At the r2SCAN+rVV10 level, triclinic C₆H₁₂N₅NaO₅ (space group P1̄, no. 2) shows an elastic stiffness C11 of 49.5 GPa, an elastic stiffness C12 of 10.4 GPa, an elastic stiffness C13 of 29.0 GPa, an elastic stiffness C22 of 22.9 GPa, an elastic stiffness C23 of 11.2 GPa and an elastic stiffness C33 of 53.3 GPa. At the r2SCAN level, monoclinic Hf₄CaSr₃O₁₂ (space group Pm, no. 6) shows an elastic stiffness C44 of 99.4 GPa, an elastic stiffness C55 of 105 GPa, an elastic stiffness C66 of 92.9 GPa, an elastic stiffness C15 of -2.1 GPa, an elastic stiffness C25 of -3.2 GPa and an elastic stiffness C35 of -5.1 GPa. At the r2SCAN level, monoclinic SnGa₃Ca₂ (space group Cm, no. 8) shows an elastic stiffness C11 of 76.7 GPa, an elastic stiffness C12 of 37.4 GPa, an elastic stiffness C13 of 28.4 GPa, an elastic stiffness C22 of 89.0 GPa, an elastic stiffness C23 of 35.9 GPa and an elastic stiffness C33 of 95.8 GPa. At the r2SCAN+rVV10 level, C6H8AuCl5N4 (space group C2/c) shows an elastic stiffness C11 of 18.5 GPa, an elastic stiffness C12 of 11.9 GPa, an elastic stiffness C13 of 13.5 GPa, an elastic stiffness C22 of 47.5 GPa, an elastic stiffness C23 of 27.5 GPa and an elastic stiffness C33 of 49.2 GPa. At the r2SCAN level, monoclinic Mo₈P₅ (space group Pm, no. 6) shows an elastic stiffness C44 of 167 GPa, an elastic stiffness C55 of 96.5 GPa, an elastic stiffness C66 of 166 GPa, an elastic stiffness C15 of -14.0 GPa, an elastic stiffness C25 of 9.0 GPa and an elastic stiffness C35 of 3.2 GPa. At the r2SCAN level, SrNi4P3 (space group P4/mmm) shows an elastic stiffness C11 of 209 GPa, an elastic stiffness C12 of 74.2 GPa, an elastic stiffness C13 of 81.8 GPa, an elastic stiffness C33 of 129 GPa, an elastic stiffness C44 of 39.9 GPa and an elastic stiffness C66 of 39.0 GPa. At the r2SCAN level, monoclinic SnBeAsP (space group Cc, no. 9) shows an elastic stiffness C46 of 0.2 GPa. According to r2SCAN+U, monoclinic NiZnTe₃O₈ (space group C2, no. 5) has an elastic stiffness C46 of 1.6 GPa. At the r2SCAN+U level, monoclinic MnSnP₂O₈ (space group P2₁/m, no. 11) shows an elastic stiffness C11 of 96.6 GPa, an elastic stiffness C12 of 13.8 GPa, an elastic stiffness C13 of 25.5 GPa, an elastic stiffness C22 of 126 GPa, an elastic stiffness C23 of 0.1 GPa and an elastic stiffness C33 of 98.0 GPa. According to r2SCAN+rVV10, orthorhombic CdHg₂TeSe₂ (space group Cmc2₁, no. 36) has an elastic stiffness C44 of 11.0 GPa, an elastic stiffness C55 of 10.7 GPa and an elastic stiffness C66 of 10.8 GPa. According to r2SCAN+rVV10, Ba5In2Sb6 (space group Pbam) has an elastic stiffness C11 of 67.7 GPa, an elastic stiffness C12 of 17.8 GPa, an elastic stiffness C13 of 18.1 GPa, an elastic stiffness C22 of 55.3 GPa, an elastic stiffness C23 of 23.7 GPa and an elastic stiffness C33 of 65.5 GPa. At the r2SCAN+U level, orthorhombic PtNiCaO₄ (space group Imma, no. 74) shows an elastic stiffness C44 of 55.8 GPa, an elastic stiffness C55 of 55.6 GPa and an elastic stiffness C66 of 0.0 GPa. According to r2SCAN, monoclinic In₅Co₂Zr₄ (space group P2/m, no. 10) has an elastic stiffness C46 of 2.1 GPa. At the r2SCAN+rVV10 level, monoclinic C₂H₄LiO₅P (space group P2₁/c, no. 14) shows an elastic stiffness C44 of 16.1 GPa, an elastic stiffness C55 of 13.8 GPa, an elastic stiffness C66 of 12.6 GPa, an elastic stiffness C15 of 11.7 GPa, an elastic stiffness C25 of 3.3 GPa and an elastic stiffness C35 of 14.1 GPa. According to r2SCAN+rVV10, monoclinic RhPtTe₄ (space group P2/m, no. 10) has an elastic stiffness C46 of 10.4 GPa. According to r2SCAN, orthorhombic Sn₂PdBa (space group Cmcm, no. 63) has an elastic stiffness C11 of 82.9 GPa, an elastic stiffness C12 of 41.5 GPa, an elastic stiffness C13 of 29.0 GPa, an elastic stiffness C22 of 93.3 GPa, an elastic stiffness C23 of 54.8 GPa and an elastic stiffness C33 of 103 GPa. According to r2SCAN, monoclinic Bi₂Ag₂BaO₆ (space group C2/m, no. 12) has an elastic stiffness C11 of 112 GPa, an elastic stiffness C12 of 56.3 GPa, an elastic stiffness C13 of 32.2 GPa, an elastic stiffness C22 of 117 GPa, an elastic stiffness C23 of 42.8 GPa and an elastic stiffness C33 of 131 GPa. According to r2SCAN, monoclinic Pt₈NiW₂ (space group C2/m, no. 12) has an elastic stiffness C44 of 142 GPa, an elastic stiffness C55 of 68.2 GPa, an elastic stiffness C66 of 118 GPa, an elastic stiffness C15 of -12.7 GPa, an elastic stiffness C25 of -0.7 GPa and an elastic stiffness C35 of 6.2 GPa. At the r2SCAN level, monoclinic CaSr₅O₆ (space group C2/m, no. 12) shows an elastic stiffness C44 of 65.0 GPa, an elastic stiffness C55 of 65.5 GPa, an elastic stiffness C66 of 61.3 GPa, an elastic stiffness C15 of -5.3 GPa, an elastic stiffness C25 of 4.8 GPa and an elastic stiffness C35 of -0.2 GPa. According to r2SCAN, CdZrF6 (space group Fm-3m) has an elastic stiffness C11 of 172 GPa, an elastic stiffness C12 of 26.1 GPa and an elastic stiffness C44 of 8.3 GPa. According to r2SCAN+rVV10, triclinic C₂₂H₂₂Cl₂S₂ (space group P1̄, no. 2) has an elastic stiffness C24 of 1.3 GPa, an elastic stiffness C25 of 1.9 GPa, an elastic stiffness C26 of -3.1 GPa, an elastic stiffness C34 of 2.3 GPa, an elastic stiffness C35 of 2.2 GPa and an elastic stiffness C36 of -2.5 GPa. According to r2SCAN+U, triclinic FeSeO₄F (space group P1̄, no. 2) has an elastic stiffness C24 of 0.3 GPa, an elastic stiffness C25 of -7.6 GPa, an elastic stiffness C26 of 4.1 GPa, an elastic stiffness C34 of -14.9 GPa, an elastic stiffness C35 of 3.8 GPa and an elastic stiffness C36 of -7.1 GPa. According to r2SCAN, tetragonal Al₄ZnCu₃Ca₂ (space group P4̄m2, no. 115) has an elastic stiffness C11 of 126 GPa, an elastic stiffness C12 of 35.1 GPa, an elastic stiffness C13 of 60.9 GPa, an elastic stiffness C33 of 111 GPa, an elastic stiffness C44 of 23.1 GPa and an elastic stiffness C66 of 34.3 GPa. At the r2SCAN+rVV10 level, C19H20O4 (space group P1) shows an elastic stiffness C24 of -3.7 GPa, an elastic stiffness C25 of 2.0 GPa, an elastic stiffness C26 of 0.9 GPa, an elastic stiffness C34 of -4.4 GPa, an elastic stiffness C35 of 2.1 GPa and an elastic stiffness C36 of -1.8 GPa.